Computed values

r2SCAN+rVV10 gives LaRhO3(100) [Pnma] covered by Si3Ge(112) [P-4m2] [diamond structure (110)] a W_sep of 3.11 J/m^2, a shortest interatomic distance across the interface of 1.68 Å and a dipole potential step across the interface of 0.922 eV. r2SCAN+rVV10 gives CaSO4(100) [Cmcm] covered by Nd2O2Te(101) [I4/mmm] a W_sep of 0.489 J/m^2, a shortest interatomic distance across the interface of 2.26 Å and a dipole potential step across the interface of -0.786 eV. r2SCAN+rVV10 gives KH(110) [Fm-3m] covered by CsAgO(110) [I4/m] a W_sep of 0.50 J/m^2, a shortest interatomic distance across the interface of 2.69 Å and a dipole potential step across the interface of -0.27 eV. r2SCAN+rVV10 gives LaS(100) [Fm-3m] covered by ThN(100) [Fm-3m] a W_sep of 1.08 J/m^2, a shortest interatomic distance across the interface of 2.89 Å and a contact potential V_c of 0.261 eV. r2SCAN+rVV10 gives Pd(111) [Fm-3m] covered by Cr2AlC(0001) [P6_3/mmc] a W_sep of 5.82 J/m^2, a shortest interatomic distance across the interface of 2.53 Å and a contact potential V_c of -0.850 eV. r2SCAN+rVV10 predicts that HgPo(110) [Fm-3m] covered by Y5Si3(10-10) [P6_3/mcm] has a W_sep of 2.40 J/m^2, a shortest interatomic distance across the interface of 2.87 Å and a contact potential V_c of -1.25 eV. r2SCAN+rVV10 gives AlInN2(100) [Pmc2_1] [wurtzite (11-20)] covered by KH(100) [Fm-3m] a W_sep of 1.33 J/m^2, a shortest interatomic distance across the interface of 2.08 Å and a dipole potential step across the interface of -4.00 eV. r2SCAN+rVV10 gives Pb(111) on ZrO2(001) (baddeleyite structure) (remark: this method failed a lab check: a work of adhesion's change between two substrates) a W_sep of 0.46 J/m^2, a W_ad (capped at 2γ_metal) of 0.46 J/m^2 and an equilibrium contact angle of 91 °. r2SCAN+rVV10 gives F-43m ZnSe(110) on Pbam Bi2Al4O9(100), fit 2 a W_sep of 0.650 J/m^2, a shortest interatomic distance across the interface of 1.85 Å and a dipole potential step across the interface of 1.95 eV. r2SCAN+rVV10 predicts that P-3m1 Mg3Sb2(0001) on R-3m YOF(0001) has a W_sep of 0.474 J/m^2, a shortest interatomic distance across the interface of 2.10 Å and a dipole potential step across the interface of 1.04 eV. r2SCAN+rVV10 predicts that Ca2Nb2O7(110) [Fd-3m] covered by ZrO2(110) [Fm-3m] has a W_sep of 1.66 J/m^2, a shortest interatomic distance across the interface of 1.87 Å and a dipole potential step across the interface of -0.138 eV. r2SCAN+rVV10 predicts that TbTe(100) [Fm-3m] covered by Nb(100) [Im-3m] has a W_sep of 1.88 J/m^2, a shortest interatomic distance across the interface of 2.79 Å and a contact potential V_c of 0.51 eV. r2SCAN+rVV10 gives MgF2(110) [P4_2/mnm] covered by NaAlF4(010) [Cmcm] a W_sep of 0.260 J/m^2, a shortest interatomic distance across the interface of 2.26 Å and a dipole potential step across the interface of -0.406 eV. r2SCAN+rVV10 predicts that RbSmSe2(0001) [R-3m] covered by MoS2(0001) [P6_3/mmc] has a W_sep of 0.304 J/m^2, a shortest interatomic distance across the interface of 3.38 Å and a dipole potential step across the interface of 2.80 eV. r2SCAN+rVV10 predicts that CuPd(110) on a V2C(111) substrate has a W_sep of 3.53 J/m^2, a W_ad (capped at 2γ_metal) of 3.53 J/m^2, an equilibrium contact angle of 36 ° and a metal–substrate distance of 1.46 Å. r2SCAN+rVV10 predicts that NbAu2(11-20) [P6/mmm] covered by HoS(100) [Fm-3m] has a W_sep of 2.39 J/m^2, a shortest interatomic distance across the interface of 2.96 Å and a contact potential V_c of -2.68 eV. r2SCAN+rVV10 predicts that AgAlTe2(101) [I-42d] covered by Sr3GaN3(10-11) [P6_3/m] has a W_sep of 0.894 J/m^2, a shortest interatomic distance across the interface of 2.12 Å and a dipole potential step across the interface of -2.41 eV. r2SCAN+rVV10 predicts that Rb2S(111) [Fm-3m] covered by Ca3SnO(110) [Pm-3m] has a W_sep of 0.63 J/m^2, a shortest interatomic distance across the interface of 2.71 Å and a dipole potential step across the interface of 1.48 eV. r2SCAN+rVV10 predicts that CuGaSe2(101) [I-42d] covered by InSe(0001) [R3m] has a W_sep of 0.192 J/m^2, a shortest interatomic distance across the interface of 2.54 Å and a dipole potential step across the interface of -0.297 eV. r2SCAN+rVV10 gives ZnSe(110) [F-43m] covered by Nb3B4(001) [Immm] (remark: this method failed a lab check: work of separation) a W_sep of 2.19 J/m^2. r2SCAN+rVV10 gives V3S(110) [I-42m] covered by BaNb4O6(001) [P4/mmm] a W_sep of 2.05 J/m^2, a shortest interatomic distance across the interface of 1.93 Å and a contact potential V_c of -0.259 eV. r2SCAN+rVV10 predicts that CuInSe2(110) [I-42d] covered by AgInS2(110) [I-42d], lattice match 2 has a W_sep of 1.12 J/m^2, a shortest interatomic distance across the interface of 2.27 Å and a potential energy step across the interfacial dipole layer of 0.21 eV. r2SCAN+rVV10 predicts that HfGe2(021) [Cmcm] covered by Al(111) [Fm-3m] has a W_sep of 1.62 J/m^2, a shortest interatomic distance across the interface of 2.45 Å and a contact potential V_c of -0.537 eV. r2SCAN+rVV10 gives YRh2(110) [Fd-3m] covered by NiSi2(110) [Fm-3m] a W_sep of 3.49 J/m^2, a shortest interatomic distance across the interface of 2.33 Å and a contact potential V_c of 0.47 eV. r2SCAN+rVV10 gives Fm-3m Ni(110) on R3m GeTe(11-20) (remark: this method failed a lab check: work of separation) a W_sep of 2.86 J/m^2. r2SCAN+rVV10 gives Bi2Te3(0001) [R-3m] covered by GeSb2Te4(0001) [R-3m] a W_sep of 0.329 J/m^2 and a shortest interatomic distance across the interface of 3.88 Å. r2SCAN+rVV10 predicts that P63/mcm Sc5Si3(0001) on Fm-3m PoO2(111) (remark: this method failed a lab check: work of separation) has a W_sep of 4.87 J/m^2. r2SCAN+rVV10 predicts that Sb2Te2Se(0001) [R-3m] covered by Cr3C2(001) [Pnma] (remark: this method failed a lab check: work of separation) has a W_sep of 1.62 J/m^2. r2SCAN+rVV10 predicts that NiAl(110) on RuB2(210) (ruthenium diboride structure) has a W_sep of 3.11 J/m^2, a W_ad (capped at 2γ_metal) of 3.11 J/m^2, an equilibrium contact angle of 56 ° and a metal–substrate distance of 1.30 Å. r2SCAN+rVV10 gives AgGaSe2(101) [I-42d] covered by VB(010) [Cmcm] (remark: this method failed a lab check: work of separation) a W_sep of 2.47 J/m^2. r2SCAN+rVV10 predicts that CuAlTe2(110) [I-42d] covered by ZnTe(110) [F-43m] has a W_sep of 0.939 J/m^2, a shortest interatomic distance across the interface of 2.54 Å and a dipole potential step across the interface of -0.143 eV. r2SCAN+rVV10 predicts that MoO3(100) [Pnma] covered by SiSe2(010) [Ibam] has a W_sep of 0.136 J/m^2, a shortest interatomic distance across the interface of 3.14 Å and a dipole potential step across the interface of -0.751 eV.